Simulation summary

r²SCAN predicts that CaTlH (space group P4/nmm) has an unscreened plasma energy of the conduction electrons of 4.59 eV, a minimum principal-axis bare plasma energy ħω_p,min of 2.95 eV, a lowest plasmon energy ħω_pl of 8.72 eV, a solar energy absorption of an opaque layer of 44 %, a visible transmittance T$_{vis}$ at a film thickness of 10 nm of 20 % and a bandwidth of hyperbolic dispersion of 0.03 eV.
r²SCAN predicts that tetragonal Ni$_3$Al$_2$ (space group P4/mmm, #123) has an unscreened plasma energy of the conduction electrons of 4.95 eV, a minimum principal-axis bare plasma energy ħω_p,min of 3.69 eV, a lowest plasmon energy ħω_pl of 17.51 eV, a −ε$_1$/ε$_2$ at 633 nm of 0.34, a solar energy absorption of an opaque layer of 38 % and a visible transmittance T$_{vis}$ at a film thickness of 10 nm of 37 %.
r²SCAN predicts that tetragonal Ti$_4$NbN$_4$ (space group I4/m, #87) has an unscreened plasma energy of the conduction electrons of 3.74 eV, a minimum principal-axis bare plasma energy ħω_p,min of 2.78 eV, a lowest plasmon energy ħω_pl of 15.91 eV, a −ε$_1$/ε$_2$ at 633 nm of 0.32, a solar energy absorption of an opaque layer of 37 % and a visible transmittance T$_{vis}$ at a film thickness of 10 nm of 20 %.
r²SCAN gives monoclinic LaMg$_3$Ir (space group P2$_1$/m, #11) an unscreened plasma energy of the conduction electrons of 3.11 eV, a minimum principal-axis bare plasma energy ħω_p,min of 2.75 eV, a lowest plasmon energy ħω_pl of 10.58 eV, a −ε$_1$/ε$_2$ at 633 nm of 0.38, a solar energy absorption of an opaque layer of 36 % and a visible transmittance T$_{vis}$ at a film thickness of 10 nm of 26 %.
r²SCAN gives orthorhombic Ca$_2$IrCu (space group Amm2, #38) an unscreened plasma energy of the conduction electrons of 2.18 eV, a minimum principal-axis bare plasma energy ħω_p,min of 1.81 eV, a lowest plasmon energy ħω_pl of 6.63 eV, a −ε$_1$/ε$_2$ at 633 nm of 0.14, a solar energy absorption of an opaque layer of 49 % and a visible transmittance T$_{vis}$ at a film thickness of 10 nm of 34 %.
r²SCAN gives Ca12Zn6Sn (space group Im-3) an unscreened plasma energy of the conduction electrons of 2.25 eV, a lowest plasmon energy ħω_pl of 10.53 eV, a −ε$_1$/ε$_2$ at 633 nm of 0.92, a solar energy absorption of an opaque layer of 36 %, a visible transmittance T$_{vis}$ at a film thickness of 10 nm of 39 % and an avg. Im ε$_{inter}$ for λ from 800 to 2500 nm of 35.
r²SCAN predicts that tetragonal Ca$_4$In$_3$Ge (space group P4/mmm, #123) has an unscreened plasma energy of the conduction electrons of 5.67 eV, a minimum principal-axis bare plasma energy ħω_p,min of 5.57 eV, a lowest plasmon energy ħω_pl of 11.74 eV, a −ε$_1$/ε$_2$ at 633 nm of 1.0, a solar energy absorption of an opaque layer of 31 % and a visible transmittance T$_{vis}$ at a film thickness of 10 nm of 42 %.
r²SCAN gives TbIr4B4 (space group P42/n) an unscreened plasma energy of the conduction electrons of 2.48 eV, a minimum principal-axis bare plasma energy ħω_p,min of 1.70 eV, a lowest plasmon energy ħω_pl of 21.65 eV, a solar energy absorption of an opaque layer of 51 %, a visible transmittance T$_{vis}$ at a film thickness of 10 nm of 23 % and a bandwidth of hyperbolic dispersion of 0.00 eV.
r2SCAN+rVV10 predicts that CoPd2Te6 (space group P-31m) has an unscreened plasma energy of the conduction electrons of 4.35 eV, a minimum principal-axis bare plasma energy ħω_p,min of 3.83 eV, a lowest plasmon energy ħω_pl of 18.20 eV, a −ε$_1$/ε$_2$ at 633 nm of 0.39, a solar energy absorption of an opaque layer of 35 % and a visible transmittance T$_{vis}$ at a film thickness of 10 nm of 22 %.
r²SCAN predicts that rhombohedral Zr$_2$GeAs (space group R$\bar{3}$m, #166) has an unscreened plasma energy of the conduction electrons of 4.88 eV, a lowest plasmon energy ħω_pl of 18.04 eV, a solar energy absorption of an opaque layer of 50 %, a visible transmittance T$_{vis}$ at a film thickness of 10 nm of 20 %, a bandwidth of hyperbolic dispersion of 0.00 eV and an avg. Im ε$_{inter}$ for λ from 800 to 2500 nm of 9.1.
r²SCAN gives monoclinic Sr$_2$Mg$_2$Zn (space group C2/c, #15) an unscreened plasma energy of the conduction electrons of 3.21 eV, a minimum principal-axis bare plasma energy ħω_p,min of 2.19 eV, a lowest plasmon energy ħω_pl of 9.46 eV, a −ε$_1$/ε$_2$ at 633 nm of 0.89, a solar energy absorption of an opaque layer of 30 % and a visible transmittance T$_{vis}$ at a film thickness of 10 nm of 39 %.
r²SCAN predicts that hexagonal Laves phase LaOs$_2$ has an unscreened plasma energy of the conduction electrons of 3.76 eV, a minimum principal-axis bare plasma energy ħω_p,min of 3.30 eV, a lowest plasmon energy ħω_pl of 14.40 eV, a −ε$_1$/ε$_2$ at 633 nm of 0.15, a solar energy absorption of an opaque layer of 36 % and a visible transmittance T$_{vis}$ at a film thickness of 10 nm of 15 %.
r²SCAN predicts that Mg2RhIn3 (space group Pmma) has an unscreened plasma energy of the conduction electrons of 4.42 eV, a minimum principal-axis bare plasma energy ħω_p,min of 3.66 eV, a lowest plasmon energy ħω_pl of 12.41 eV, a −ε$_1$/ε$_2$ at 633 nm of 0.16, a solar energy absorption of an opaque layer of 36 % and a visible transmittance T$_{vis}$ at a film thickness of 10 nm of 15 %.
r²SCAN predicts that orthorhombic Hf$_4$Ni$_3$Pt (space group Pmm2, #25) has an unscreened plasma energy of the conduction electrons of 3.62 eV, a minimum principal-axis bare plasma energy ħω_p,min of 3.18 eV, a lowest plasmon energy ħω_pl of 15.05 eV, a −ε$_1$/ε$_2$ at 633 nm of 0.08, a solar energy absorption of an opaque layer of 41 % and a visible transmittance T$_{vis}$ at a film thickness of 10 nm of 25 %.
r²SCAN gives hexagonal Ti$_4$GaSnN$_2$ (space group P$\bar{6}$m2, #187) an unscreened plasma energy of the conduction electrons of 3.98 eV, a minimum principal-axis bare plasma energy ħω_p,min of 2.88 eV, a lowest plasmon energy ħω_pl of 15.11 eV, a solar energy absorption of an opaque layer of 44 %, a visible transmittance T$_{vis}$ at a film thickness of 10 nm of 21 % and a bandwidth of hyperbolic dispersion of 0.00 eV.
r²SCAN gives rhombohedral Mg$_4$PdPt$_3$ (space group R$\bar{3}$m, #166) an unscreened plasma energy of the conduction electrons of 6.38 eV, a minimum principal-axis bare plasma energy ħω_p,min of 6.22 eV, a lowest plasmon energy ħω_pl of 15.36 eV, a −ε$_1$/ε$_2$ at 633 nm of 0.83, a solar energy absorption of an opaque layer of 26 % and a visible transmittance T$_{vis}$ at a film thickness of 10 nm of 31 %.
r²SCAN predicts that monoclinic Ba$_2$Au$_2$Zn$_3$ (space group C2/m, #12) has an unscreened plasma energy of the conduction electrons of 3.76 eV, a minimum principal-axis bare plasma energy ħω_p,min of 3.00 eV, a lowest plasmon energy ħω_pl of 8.36 eV, a −ε$_1$/ε$_2$ at 633 nm of 0.45, a solar energy absorption of an opaque layer of 38 % and a visible transmittance T$_{vis}$ at a film thickness of 10 nm of 29 %.
r²SCAN gives monoclinic Ca$_2$AuGe (space group P2$_1$/m, #11) an unscreened plasma energy of the conduction electrons of 2.60 eV, a minimum principal-axis bare plasma energy ħω_p,min of 1.58 eV, a lowest plasmon energy ħω_pl of 11.71 eV, a −ε$_1$/ε$_2$ at 633 nm of 0.15, a solar energy absorption of an opaque layer of 50 % and a visible transmittance T$_{vis}$ at a film thickness of 10 nm of 33 %.
r²SCAN predicts that TbOsB2 (space group Pnma) has an unscreened plasma energy of the conduction electrons of 2.01 eV, a minimum principal-axis bare plasma energy ħω_p,min of 1.73 eV, a lowest plasmon energy ħω_pl of 19.39 eV, a solar energy absorption of an opaque layer of 51 %, a visible transmittance T$_{vis}$ at a film thickness of 10 nm of 24 % and a bandwidth of hyperbolic dispersion of 0.00 eV.
r²SCAN gives monoclinic Ti$_2$CoP (space group P2$_1$/m, #11) an unscreened plasma energy of the conduction electrons of 3.38 eV, a minimum principal-axis bare plasma energy ħω_p,min of 2.72 eV, a lowest plasmon energy ħω_pl of 19.09 eV, a solar energy absorption of an opaque layer of 44 %, a visible transmittance T$_{vis}$ at a film thickness of 10 nm of 22 % and a bandwidth of hyperbolic dispersion of 0.00 eV.
r²SCAN predicts that LaTa2N4 (space group Cmcm) has an unscreened plasma energy of the conduction electrons of 2.88 eV, a minimum principal-axis bare plasma energy ħω_p,min of 1.34 eV, a lowest plasmon energy ħω_pl of 14.65 eV, an onset of interband transitions of 0.45 eV, a solar energy absorption of an opaque layer of 64 % and a visible transmittance T$_{vis}$ at a film thickness of 10 nm of 51 %.
r²SCAN predicts that trigonal Sc$_2$Pd$_3$Al (space group P$\bar{3}$m1, #164) has an unscreened plasma energy of the conduction electrons of 4.58 eV, a minimum principal-axis bare plasma energy ħω_p,min of 4.45 eV, a lowest plasmon energy ħω_pl of 12.30 eV, a −ε$_1$/ε$_2$ at 633 nm of 1.1, a solar energy absorption of an opaque layer of 37 % and a visible transmittance T$_{vis}$ at a film thickness of 10 nm of 57 %.
r²SCAN predicts that monoclinic CaLaN$_4$ (space group C2, #5) has an unscreened plasma energy of the conduction electrons of 4.89 eV, a minimum principal-axis bare plasma energy ħω_p,min of 2.91 eV, a lowest plasmon energy ħω_pl of 3.12 eV, a width of the transparency window above the plasmon of 0.12 eV, a −ε$_1$/ε$_2$ at 633 nm of 4.2 and a solar energy absorption of an opaque layer of 34 %.
r²SCAN predicts that monoclinic TiW (space group P2$_1$/m, #11) has an unscreened plasma energy of the conduction electrons of 4.20 eV, a minimum principal-axis bare plasma energy ħω_p,min of 3.67 eV, a lowest plasmon energy ħω_pl of 15.11 eV, a −ε$_1$/ε$_2$ at 633 nm of 0.01, a solar energy absorption of an opaque layer of 37 % and a visible transmittance T$_{vis}$ at a film thickness of 10 nm of 24 %.